Simulation summary

Formula; Symmetry; Theory; Result
triclinic MnNi2O24P6V3; #1; r2SCAN+U; "3p-projected electron count per P site in the occupied bands 1.0; P 3p-band center vs. VBM (occupied states) -6.95 eV; 2p-projected electron count per O site in the occupied bands 5.0; O 2p-band center vs. VBM (occupied states) -4.75 eV"
Nd(NH2SO3)3·2H2O; P-1; r2SCAN+rVV10; "3p-projected electron count per S site in the occupied bands 1.3; S 3p-band center vs. VBM (occupied states) -6.25 eV; 2p-projected electron count per O site in the occupied bands 4.9; O 2p-band center vs. VBM (occupied states) -2.76 eV"
hexagonal CuLaZn; #187; DFT-r2SCAN; "5d-projected electron count per La site in the occupied bands 2.6; normalized first moment of the occupied La 5d projected density of states about E_F -2.06 eV; 4f-projected electron count per La site in the occupied bands 0.2; normalized first moment of the occupied La 4f projected density of states about E_F -1.39 eV; 3d-projected electron count per Cu site in the occupied bands 9.7; normalized first moment of the occupied Cu 3d projected density of states about E_F -3.14 eV"
monoclinic Ca2NaScTe4; #10; r2SCAN+rVV10; "3d-projected electron count per Sc site in the occupied bands 1.6; Sc 3d-band center vs. VBM (occupied states) -2.29 eV; 5s-projected electron count per Te site in the occupied bands 1.8; Te 5s-band center vs. VBM (occupied states) -10.48 eV; 5p-projected electron count per Te site in the occupied bands 5.1; Te 5p-band center vs. VBM (occupied states) -2.03 eV"
orthorhombic Au3GaLa4; #25; DFT-r2SCAN; "5d-projected electron count per La site in the occupied bands 2.2; normalized first moment of the occupied La 5d projected density of states about E_F -2.09 eV; 4f-projected electron count per La site in the occupied bands 0.2; normalized first moment of the occupied La 4f projected density of states about E_F -1.85 eV; 5d-projected electron count per Au site in the occupied bands 9.5; normalized first moment of the occupied Au 5d projected density of states about E_F -5.04 eV"
RaPb2(CO3)2F2; R-3m; r2SCAN+rVV10; "2p-projected electron count per O site in the occupied bands 4.8; O 2p-band center vs. VBM (occupied states) -3.12 eV; 2p-projected electron count per F site in the occupied bands 5.7; F 2p-band center vs. VBM (occupied states) -2.59 eV"
La2RuAgC; P4/mmm; DFT-r2SCAN; "4d-projected electron count per Ag site in the occupied bands 9.8; normalized first moment of the occupied Ag 4d projected density of states about E_F -4.95 eV; 2p-projected electron count per C site in the occupied bands 3.2; normalized first moment of the occupied C 2p projected density of states about E_F -2.95 eV"
cubic Cu4YZn; #216; DFT-r2SCAN; "4d-projected electron count per Y site in the occupied bands 2.7; normalized first moment of the occupied Y 4d projected density of states about E_F -2.81 eV; 3d-projected electron count per Cu site in the occupied bands 9.7; normalized first moment of the occupied Cu 3d projected density of states about E_F -3.19 eV; 3d-projected electron count per Zn site in the occupied bands 10; normalized first moment of the occupied Zn 3d projected density of states about E_F -7.39 eV"
BaIn2As2; P2/m; r2SCAN+rVV10; "5p-projected electron count per Ba site in the occupied bands 6.0; Ba 5p-band center vs. VBM (occupied states) -13.81 eV; 5s-projected electron count per In site in the occupied bands 1.1; In 5s-band center vs. VBM (occupied states) -5.76 eV; 5p-projected electron count per In site in the occupied bands 1.8; 4s-projected electron count per As site in the occupied bands 1.6"
tetragonal La2O5Pd2; #84; DFT-r2SCAN; "2p-projected electron count per O site in the occupied bands 4.8; O 2p-band center vs. VBM (occupied states) -3.13 eV"
monoclinic C9H16N2O7S; #4; r2SCAN+rVV10; "2p-projected electron count per C site in the occupied bands 2.6; C 2p-band center vs. VBM (occupied states) -4.87 eV; 1s-projected electron count per H site in the occupied bands 0.6; H 1s-band center vs. VBM (occupied states) -5.39 eV; 2p-projected electron count per O site in the occupied bands 4.7; O 2p-band center vs. VBM (occupied states) -3.36 eV"
monoclinic As4Pd; #14; DFT-r2SCAN; "4d-projected electron count per Pd site in the occupied bands 9.1; normalized first moment of the occupied Pd 4d projected density of states about E_F -3.76 eV; 4s-projected electron count per As site in the occupied bands 1.7; normalized first moment of the occupied As 4s projected density of states about E_F -11.36 eV; 4p-projected electron count per As site in the occupied bands 3.3; normalized first moment of the occupied As 4p projected density of states about E_F -4.15 eV"